Simulation summary

CaTiF6 (space group R-3); r2SCAN shifted to the HSE06 gap; long-wavelength index of refraction 1.46; electronic dielectric constant 2.14; refractive index at 589 nm 1.48; birefringence in the long-wavelength limit 0.002; optical anisotropy Δn (589 nm) 0.002; V-number 52
In0.1875Al0.6875Ga0.125N/In0.0625Al0.1875Ga0.75N on GaN(10−10); HSE06 + SOC (remark: this method failed a lab check: barrier for holes); barrier height for holes going from In0.1875Al0.6875Ga0.125N to In0.0625Al0.1875Ga0.75N -0.267 eV
monoclinic Sc6GeSe5 (space group C2/m); r2SCAN with the coupling to phonons; γ (r2SCAN, with SOC correction if any) 20.10 mJ/(mol K²)
Zn3In2O6 (space group P1); DFT (r2SCAN); VB1–VB2 splitting 0.00 eV
monoclinic Fr4P2S6 (space group C2/m); r2SCAN+rVV10; atomic volume 37.5 Å³ per atom
trigonal Zr6RuBi2 (space group P31m), neutral Zr-on-Bi antisite defect, 27-atom supercell; DFT (r2SCAN); density of states N(E) averaged over approximately E_F ± 0.4 eV 0.925 states/eV per atom
monoclinic GdLu5N6 (space group C2/m); DFT (r2SCAN); magnetic moment per atom 0.58 μB per atom
cubic Ba2GdAmO6 (space group Fm-3m); hybrid DFT (HSE06); calculated energy gap 3.35 eV
AgTeO4 (space group Cccm); DFT (r2SCAN); atomic volume 14.5 Å³ per atom
orthorhombic SrAgAl2 (space group Cmcm); DFT (r2SCAN); Sr 4d contribution to N(E_F) in states per eV per Sr atom 0.48; Ag 4d contribution to N(E_F) in states per eV per Ag atom 0.052; Al 3p contribution to N(E_F) in states per eV per Al atom 0.38
tetragonal NbSiP (space group P4/nmm), (001) surface plane, terminated by P over Nb; DFT (r2SCAN); γ_surf 1.18 J/m²
orthorhombic Y3Mg5 (space group Cmmm), (110) surface plane, terminated by half a layer of Mg over YMg; DFT (r2SCAN); WF 3.45 eV